Computed values

| Compound | Symmetry | System | Functional | Result |
|---|---|---|---|---|
| SrH4P2O6 | P-1 | electrons | HSE06+SOC | Seebeck coefficient at 300 K (doping 1e+18 per cm³) -684 μV/K; Seebeck coefficient at 300 K (doping 1e+19 per cm³) -486 μV/K; Seebeck coefficient at 300 K (doping 1e+20 per cm³) -292 μV/K; Seebeck coefficient at 300 K (doping 1e+21 per cm³) -121 μV/K |
| Pb$_{0.622}$Cd$_{0.378}$S | Fm$\bar{3}$m, cubic | chemically disordered alloy | r2SCAN+rVV10 | mean nearest neighbour distances (Pb–S) 2.95 Å; mean nearest neighbour distances (Cd–S) 2.78 Å |
| Cd5Mg3Se4Te4 | R3m | - | MACE-MPA-0 (machine-learned potential) | bulk modulus 38 GPa |
| LaScPd$_4$ | Cmcm, orthorhombic | - | r²SCAN | interband ε2 (3 eV) 17; interband ε2 (5 eV) 7.8 |
| SiSbSe$_3$ | R$\bar{3}$, rhombohedral | free-standing 2D crystal, layer count 2 | HSE06+D3 | mean electron mass 0.16 electron masses |
| Ti$_2$MnNiRh$_2$Al$_2$ | P$\bar{4}$m2, tetragonal | - | r²SCAN | field gradient Vzz (Al) -0.63 ×10²¹ V/m²; field gradient's asymmetry (Al) 0.59; quadrupole coupling size (Al) 2.24 MHz; highest NQR line (Al) 0.635 MHz |
| Nd$_3$AgSiS$_7$ | P6$_3$, hexagonal | at T = 300 K | r²SCAN | lattice thermal conductivity (a) 1.6 W/(m K); lattice thermal conductivity (b) 1.6 W/(m K); lattice thermal conductivity (c) 3.4 W/(m K) |
| Rb$_2$AsP$_2$ | Fmmm, orthorhombic | neutral vacant phosphorus site ($\mathrm{Va_{P}}$), 30 atoms per supercell, pure elements as reference | r2SCAN+D4 | defect formation energy 1.37 eV |